{"compound": "Bi₂Sr₃O", "space_group": "Cmcm, orthorhombic", "method": "r2SCAN+rVV10", "unit cell volume [Å³]": 732.7, "number of atoms in the cell": 24}
{"compound": "MgZn2O3", "space_group": "P3m1", "method": "rSCAN", "unit cell volume [Å³]": 70.56, "number of formula units Z": 1, "volume per atom [Å³]": 11.76}
{"compound": "ZnBaSb₂", "space_group": "Imm2, orthorhombic", "method": "r²SCAN", "unit cell volume [Å³]": 489.4, "number of formula units Z": 4}
{"compound": "Pb₂Pt₂Al₄CaSr", "space_group": "Amm2, orthorhombic", "method": "PBEsol", "unit cell volume [Å³]": 441.0, "number of formula units Z": 2}